We ran DFT (r2SCAN) on NbAu (P4/mmm) and found that its unscreened plasma energy of the conduction electrons is 6.90 eV, its minimum Drude plasma frequency over polarization directions is 5.52 eV, its lowest plasmon excitation energy is 13.29 eV, its LSPR quality factor −ε′/ε″ (λ = 633 nm) is 0.37, its solar absorptance of an opaque sample is 34 % and its visible light transmittance of a 10 nm film is 27 %.
When epsilon-HfH2 (I4/mmm) is calculated with DFT (r2SCAN), the unscreened plasma energy of the conduction electrons is 4.08 eV, the lowest plasmon excitation energy is 10.41 eV, the solar absorptance of an opaque sample is 46 %, the visible light transmittance of a 10 nm film is 28 %, the hyperbolic window width is 0.00 eV and the avg. Im ε_inter for λ from 800 to 2500 nm is 28.